| crystal | space group | system | functional | remark | result | expt. |
|---|---|---|---|---|---|---|
| ScGaAlN₃ | I4mm | - | rev-vdW-DF2 | - | computed energy band gap 0.81 eV | - |
| C₂H₈B₂F₆LiNO | Cmcm | - | r2SCAN+rVV10 shifted to the HSE06 gap | - | threshold energy for direct absorption of 1 per micrometer 9.33 eV; computed absorption onset relative to the band gap 0.31 eV; threshold energy for direct absorption of 10 per micrometer 10.37 eV; linear absorption coefficient (direct transitions, 589 nm) 0.00 per μm; η_max of an ideal 0.5 μm thick solar cell (direct transitions only) 0.0 % | - |
| Ga₄N₃As | Pmm2 | - | GGA-PBEsol | - | average volume per atom 13.6 A^3/atom | - |
| Sr₂Zn(OH)₆ | P2₁/c | - | DD-r2SCANH with spin-orbit coupling | - | smallest vertical gap relative to the band gap E_g, both from DD-r2SCANH 0.00 eV | - |
| CaF₂ | Pnma | S_F, Wyck. 4c, x/a = 0.48, y/b = 0.25, z/c = 0.84 | r2SCAN with HSE06 band edges | further charges may be stable | emission FWHM at 300 K for electron capture in charge state 0 0.72 eV | - |
| BaZnTe₂O₇ | Ama2 | - | r²SCAN | - | wavenumber of the most intense Raman band 787 cm^-1; percentage share of the strongest Raman line in the spectrum's area 21; Raman efficiency of the strongest peak 240 ×10⁻⁹ per cm per sr; total Raman efficiency S_tot 1100 ×10⁻⁹ per cm per sr; average electronic contribution to the dielectric constant 3.98 | - |
| ordered BaSe₀.₇₅S₀.₂₅ | R3̄m | hole carriers | r2SCAN with spin–orbit coupling | - | Seebeck coefficient (1e+18 cm⁻³ doping, 300 K) 538 μV K⁻¹; Seebeck coefficient (1e+19 cm⁻³ doping, 300 K) 343 μV K⁻¹; Seebeck coefficient (1e+20 cm⁻³ doping, 300 K) 167 μV K⁻¹; Seebeck coefficient (1e+21 cm⁻³ doping, 300 K) 82 μV K⁻¹ | - |
| Mg₃ZrZn₄ | P4/mmm | - | r²SCAN | - | N(E_F) 0.31 per eV per atom | - |
| Y₂Ir₂Si₂C | C2/m | - | r²SCAN | - | shear modulus G 87.1 GPa; Young's modulus (Y) 219 GPa; Poisson ratio 0.26; density ρ 8.95 g/cm3; B 151 GPa; elastic anisotropy (universal index) 0.16 | - |
| TmAu(111) on a RuSe₂(100) substrate | - | - | r2SCAN+rVV10 with HSE06 band edges | this method failed a lab check: a barrier's change between two metals on one substrate; 4f levels left out | n-type Schottky barrier 0.0737 eV; p-type Schottky barrier 1.15 eV | - |
| Hf3Ti2In3 | P63/mcm | - | r²SCAN | - | indium 5p occupation number per atom 2.6; occupied In 5p band center relative to the Fermi level -2.24 eV | - |
| CaPtAuGe₂ | P4/nmm | - | r²SCAN | - | interband imaginary permittivity ε″ at 3 eV 8.0; interband imaginary permittivity ε″ at 5 eV 7.1 | - |
| LiSr₂La₂RuO₈ | Imm2 | - | r²SCAN | - | total magnetic moment per atom 0.00 μB per atom | - |
| MnNiPtAl | I-4m2 | - | r²SCAN | - | shortest Mn–Ni bond length 2.61 Å; shortest Mn–Pt bond length 2.61 Å; shortest Ni–Al bond length 2.61 Å | - |
| La2TiO5 | Pnma | - | r²SCAN | - | electron Fröhlich parameter α_e 5.68; hole Fröhlich coupling constant 5.96; mean LO phonon frequency ω_LO 59 meV | - |
| RbHgIrF6 | P312 | - | r²SCAN | - | heat of formation -1.94 eV per atom | - |
| FeAl₆ | Cmcm | dilute Sb dopant | r²SCAN | it replaces Al; with a chemical potential of 0.0 eV for the replaced atom | solution energy relative to the elemental solute 1.69 eV | - |
| Ni2PtS6 | C2/m | at 600 K | r2SCAN+rVV10 | - | κ_ph 23 W/mK; κ_lat without phonon-isotope scattering 23 W/mK; phonon thermal conductivity for a grain size of 100 nm 13 W/mK; lattice thermal diffusivity 10 mm²/s; heat capacity at constant volume (C_v) 2.22 MJ/(m³ K); heat-capacity-weighted anharmonic phonon linewidth as a percentage of frequency 0.74 | - |
| In-for-Ge or In-for-Si substitution at the heterointerface of SiO₂ on (001)-oriented Si₀.₅Ge₀.₅ | - | 1.62·10¹⁴ at./cm² | HSE | includes band bending; an idealized interface; this method failed its lab check | dopant-induced potential step at the SiO₂/Si₀.₅Ge₀.₅ interface (positive when SiO₂ bands rise relative to Si₀.₅Ge₀.₅) 0.32 eV | - |
| Ag₂InSbSe₄ | I4̄m2 | - | r²SCAN | - | average volume per atom 23.1 A^3/atom | - |
| Hf₃VRh₂ | P4/mmm | - | r²SCAN | - | shear modulus G 57.2 GPa; Young's modulus (Y) 153 GPa; Poisson ratio 0.34; density ρ 12.5 g/cm3; B 160 GPa; elastic anisotropy (universal index) 0.32 | - |
| C₃H₁₀HgI₃N | P2₁/c | - | HSE | - | computed energy band gap 3.12 eV | - |
| MnFe | Pmmn | (111) surface | r²SCAN | - | E_vac − E_F 4.59 eV | - |
| (100) NbPt surface | Pmma | 9.2 Å thick film | HSE | - | computed energy band gap 0.00 eV | bulk NbPt (phase not stated): band gap 0 eV (a metal, no gap) |